Calculated properties

r²SCAN gives LaOS (Cmce) (T/K = 300) a median mean free path Λ of thermal energy carriers of 29 nm, a median heat-carrier speed of 2.8 km s⁻¹ and a median phonon lifetime (heat-carrying modes) of 11 ps.

r²SCAN predicts that lanthanum dioxymonocyanamide (P-3m1) (T/K = 300) has a median mean free path Λ of thermal energy carriers of 27 nm, a median heat-carrier speed of 2.8 km s⁻¹ and a median phonon lifetime (heat-carrying modes) of 9.6 ps.

r²SCAN gives PrEr3S6 (P2_1/m) (T/K = 600) a median mean free path Λ of thermal energy carriers of 18 nm, a median heat-carrier speed of 2.2 km s⁻¹ and a median phonon lifetime (heat-carrying modes) of 8.5 ps.

r²SCAN predicts that ZnGaAlSe4 (I-4) (at 300 K) has a median mean free path Λ of thermal energy carriers of 120 nm, a median heat-carrier speed of 2.3 km s⁻¹ and a median phonon lifetime (heat-carrying modes) of 46 ps.

r2SCAN+rVV10 gives YIn2AlS6 (C2/c) (T/K = 300) a median mean free path Λ of thermal energy carriers of 33 nm, a median heat-carrier speed of 2.0 km s⁻¹ and a median phonon lifetime (heat-carrying modes) of 15 ps.

r²SCAN gives BaMn2As2 (I4/mmm) (at 600 K) a median mean free path Λ of thermal energy carriers of 8.3 nm, a median heat-carrier speed of 1.8 km s⁻¹ and a median phonon lifetime (heat-carrying modes) of 4.3 ps.

r2SCAN+rVV10 predicts that ordered Mg0.5Cd0.5GeAs2 (I-4) (T/K = 300) has a median mean free path Λ of thermal energy carriers of 210 nm, a median heat-carrier speed of 2.2 km s⁻¹ and a median phonon lifetime (heat-carrying modes) of 78 ps.

r2SCAN+U+rVV10 predicts that monoclinic chromium(III) chloride (T/K = 600) has a median mean free path Λ of thermal energy carriers of 15 nm, a median heat-carrier speed of 2.7 km s⁻¹ and a median phonon lifetime (heat-carrying modes) of 4.7 ps.

r²SCAN predicts that YZnPO (R-3m) (T/K = 300) has a median mean free path Λ of thermal energy carriers of 70 nm, a median heat-carrier speed of 3.2 km s⁻¹ and a median phonon lifetime (heat-carrying modes) of 19 ps.

r2SCAN+U gives samarium chromite (Pnma) (T/K = 600) a median mean free path Λ of thermal energy carriers of 42 nm, a median heat-carrier speed of 3.2 km s⁻¹ and a median phonon lifetime (heat-carrying modes) of 11 ps.

r2SCAN+U predicts that Mn2VSbO6 (P21/c) (at 600 K) has a median mean free path Λ of thermal energy carriers of 14 nm, a median heat-carrier speed of 3.4 km s⁻¹ and a median phonon lifetime (heat-carrying modes) of 3.5 ps.

r2SCAN+U gives BaNi3FeO8 (C2/m) (at 600 K) a median mean free path Λ of thermal energy carriers of 11 nm, a median heat-carrier speed of 3.7 km s⁻¹ and a median phonon lifetime (heat-carrying modes) of 2.7 ps.

r2SCAN+rVV10 gives titanium trisulfide (P2_1/m) (T/K = 300) a median mean free path Λ of thermal energy carriers of 33 nm, a median heat-carrier speed of 3.2 km s⁻¹ and a median phonon lifetime (heat-carrying modes) of 9.4 ps.

r²SCAN predicts that CaAgAs (Pnma) (at 300 K) has a median mean free path Λ of thermal energy carriers of 24 nm, a median heat-carrier speed of 2.2 km s⁻¹ and a median phonon lifetime (heat-carrying modes) of 11 ps.

r2SCAN+U predicts that MnRhTeO6 (P-31c) (at 600 K) has a median mean free path Λ of thermal energy carriers of 17 nm, a median heat-carrier speed of 3.1 km s⁻¹ and a median phonon lifetime (heat-carrying modes) of 4.4 ps.

r²SCAN predicts that RhPTe (P2_13) (T/K = 300) has a median mean free path Λ of thermal energy carriers of 160 nm, a median heat-carrier speed of 3.1 km s⁻¹ and a median phonon lifetime (heat-carrying modes) of 46 ps.

r2SCAN+rVV10 gives Ba3SiS5 (Pnma) (T/K = 300) a median mean free path Λ of thermal energy carriers of 32 nm, a median heat-carrier speed of 2.2 km s⁻¹ and a median phonon lifetime (heat-carrying modes) of 14 ps.

r²SCAN gives Li2Ba2US5 (C2/m) (T/K = 300) a median mean free path Λ of thermal energy carriers of 34 nm, a median heat-carrier speed of 2.0 km s⁻¹ and a median phonon lifetime (heat-carrying modes) of 16 ps.

r2SCAN+rVV10 gives Ca2P2Se6 (R-3) (at 300 K) a median mean free path Λ of thermal energy carriers of 28 nm, a median heat-carrier speed of 1.8 km s⁻¹ and a median phonon lifetime (heat-carrying modes) of 13 ps.

r²SCAN gives Sc4SbN3 (P6_3/mmc) (T/K = 600) a median mean free path Λ of thermal energy carriers of 7.2 nm, a median heat-carrier speed of 2.9 km s⁻¹ and a median phonon lifetime (heat-carrying modes) of 2.5 ps.

r²SCAN predicts that BaAl4O7 (Pnma) (T/K = 600) has a median mean free path Λ of thermal energy carriers of 0.99 nm, a median heat-carrier speed of 1.9 km s⁻¹ and a median phonon lifetime (heat-carrying modes) of 0.54 ps.

r²SCAN gives SrTi(PO4)2 (C2/c) (T/K = 300) a median mean free path Λ of thermal energy carriers of 13 nm, a median heat-carrier speed of 2.9 km s⁻¹ and a median phonon lifetime (heat-carrying modes) of 4.1 ps.

r2SCAN+rVV10 predicts that InSbSe (Pm) (T/K = 600) has a median mean free path Λ of thermal energy carriers of 16 nm, a median heat-carrier speed of 1.3 km s⁻¹ and a median phonon lifetime (heat-carrying modes) of 12 ps.

r²SCAN gives GdBi2O4Cl (P4/mmm) (T/K = 300) a median mean free path Λ of thermal energy carriers of 24 nm, a median heat-carrier speed of 2.1 km s⁻¹ and a median phonon lifetime (heat-carrying modes) of 12 ps.

r²SCAN gives δ-strontium metasilicate (T/K = 300) a median mean free path Λ of thermal energy carriers of 32 nm, a median heat-carrier speed of 2.7 km s⁻¹ and a median phonon lifetime (heat-carrying modes) of 10 ps.

r2SCAN+U predicts that farringtonite-type cobalt phosphate (T/K = 300) has a median mean free path Λ of thermal energy carriers of 19 nm, a median heat-carrier speed of 2.8 km s⁻¹ and a median phonon lifetime (heat-carrying modes) of 6.1 ps.

r²SCAN gives Zr2Ru3Sb2 (R3m) (T/K = 300) a median mean free path Λ of thermal energy carriers of 36 nm, a median heat-carrier speed of 2.7 km s⁻¹ and a median phonon lifetime (heat-carrying modes) of 13 ps.

r²SCAN predicts that Ca3SnH2 (Cmcm) (at 600 K) has a median mean free path Λ of thermal energy carriers of 7.7 nm, a median heat-carrier speed of 2.4 km s⁻¹ and a median phonon lifetime (heat-carrying modes) of 3.2 ps.

r2SCAN+U predicts that La2CoGeO6 (P2_1/c) (T/K = 300) has a median mean free path Λ of thermal energy carriers of 41 nm, a median heat-carrier speed of 3.0 km s⁻¹ and a median phonon lifetime (heat-carrying modes) of 12 ps.

r²SCAN gives monoclinic lanthanum disulfide (T/K = 300) a median mean free path Λ of thermal energy carriers of 19 nm, a median heat-carrier speed of 2.5 km s⁻¹ and a median phonon lifetime (heat-carrying modes) of 7.3 ps.

r2SCAN+U predicts that PdCrSbO6 (P4_2nm) (T/K = 300) has a median mean free path Λ of thermal energy carriers of 78 nm, a median heat-carrier speed of 4.0 km s⁻¹ and a median phonon lifetime (heat-carrying modes) of 19 ps.

r2SCAN+rVV10 gives Al2SeS2 (I4_1md) (T/K = 300) a median mean free path Λ of thermal energy carriers of 91 nm, a median heat-carrier speed of 2.4 km s⁻¹ and a median phonon lifetime (heat-carrying modes) of 31 ps.